Calculated properties

Q: What does r²SCAN give for GdAuAl4Ge2 (R-3m)?
A: The μ_Gd is 7.07 Bohr magnetons.

Q: What does r²SCAN give for Ba2Pd5P4 (Fmmm)?
A: The ρλ along the worst axis is 24.4 ×10⁻¹⁶ Ω m².

Q: What does r²SCAN give for Co2TaGa (Fm-3m)?
A: The heat of formation is -0.37 eV per atom.

Task: estimate the r²SCAN result for In5P2AsSb2 (R3m) (remark: without LO-TO splitting).
Answer: maximum zone-center phonon frequency (no LO-TO splitting) 312 1/cm

Task: estimate the r2SCAN shifted to the HSE06 gap result for Ba3Br2F4 (I4/mmm).
Answer: n_o(589 nm) 1.72 and index of refraction along c at a wavelength of 589 nm 1.70

Task: estimate the r²SCAN result for ZnBeS2 (R3m).
Answer: Zn c-axis RMS displacement at 298 K 0.091 Å, rms displacement of Zn perpendicular to c at 298 K 0.095 Å, Be c-axis RMS displacement at 298 K 0.091 Å, rms displacement of Be perpendicular to c at 298 K 0.097 Å, S c-axis RMS displacement at 298 K 0.078 Å and rms displacement of S perpendicular to c at 298 K 0.082 Å

Task: estimate the HSE06 result for Zr2CoSi2 (C2/m) (+1.6% uniaxial strain along [010]).
Answer: wavenumber of the lowest-lying optical phonon at the Brillouin zone centre (negative if imaginary) 127.8 1/cm

Task: estimate the HSE06 result for Au3VSe4 (P-43m).
Answer: calculated smallest valence-to-conduction band separation at the same k-point 1.59 eV, calculated band gap with SOC 1.40 eV and calculated direct gap E_g,dir with spin-orbit coupling included 1.61 eV

Q: What does r²SCAN give for Ga2SiO (I-42d)?
A: The average volume per atom is 16.6 Å3/atom.

Task: estimate the r2SCAN+rVV10 result for amorphous Nb0.73Bi0.27O2.23 (remark: a learned potential made the glass).
Answer: κ_min (Cahill-Pohl, 300 K) 0.70 W/m-K, κ_min (Cahill-Pohl, high-T limit) 0.74 W/m-K, v_L 3.86 km s⁻¹ and transverse sound velocity 2.14 km s⁻¹

Task: estimate the HSE06 result for CmH2Br (R-3m).
Answer: calculated monolayer bandgap E_g 2.66 eV

Q: What does PBEsol give for RbAu3Si (R3m) (+0.5% isotropic strain within the (11-20) plane)?
A: The average volume per atom is 22.8 Å3/atom.

Q: What does r2SCAN+rVV10 give for GeI2 (P63mc)?
A: The first moment of the normalized germanium partial phonon density of states is 94 1/cm and the first moment of the normalized iodine partial phonon density of states is 75 1/cm.

Q: What does r²SCAN give for AlTa7N8 (Fm-3m)?
A: The unscreened plasma energy of the conduction electrons is 5.99 eV, the plasmonic figure of merit −ε′/ε″ at 633 nm is 1.9, the percentage of solar radiation absorbed by an opaque slab is 18 %, the daylight transmittance of a 10 nm film is 27 % and the average interband ε₂ between 800 and 2500 nm is 73.

Q: What does HSE06+SOC give for AgInGeTe4 (I-4)?
A: The Seebeck coefficient at zero doping and T = 600 K is 93 uV/K and the Seebeck coefficient at zero doping and T = 900 K is 104 uV/K.

Task: estimate the r2SCAN+rVV10 result for Ba2CaAs2 (P2_1/c).
Answer: bandgap pressure coefficient α_P -4.1 meV/GPa, calculated volumetric deformation potential of the energy gap 0.14 eV, calculated slope of the minimum direct gap vs. ln(V/V_0) -0.12 eV and modulus of hydrostatic compression 33.3 GPa